Calculated properties

We ran DFT-PBEsol on orthorhombic Mn$_{2}$BaO$_{3}$ in Immm and found that its total magnetic moment per formula unit is 0.00 μB. When tetragonal In$_{4}$CsAs$_{2}$ in I4/mmm is calculated with DFT (r2SCAN), the net magnetic moment is 0.00 μB per formula unit. We ran LAK on cubic WFeCa$_{2}$O$_{6}$ in Fm$\bar{3}$m (remark: doubtful: the run may have ended in a false, metastable or unconverged electronic or spin state; another spin order may be lower) and found that its net magnetic moment is 1.46 μB/formula unit. When cubic VTi$_{3}$C$_{4}$ in Pm$\bar{3}$m is calculated with DFT (r2SCAN), the magnetic moment is 0.00 μB per formula unit. When trigonal NpLi$_{2}$Rb$_{3}$Cl$_{9}$ in P$\bar{3}$m1 is calculated with r2SCAN+rVV10, the total spin moment per formula unit is 3.0 μB. We ran DFT (r2SCAN) on Hf2NbHgB4 in P-6m2 and found that its total moment μ$_{tot}$ is 0.00 μB per formula unit. When monoclinic CuTlO in P2$_{1}$/m is calculated with r2SCAN+U, the total spin moment is 0.00 μB per formula unit. When TmVO4 in I41/amd is calculated with DFT (r2SCAN) (remark: other calculations of this phase find no net moment), the magnetic moment is 2.00 μB/formula unit.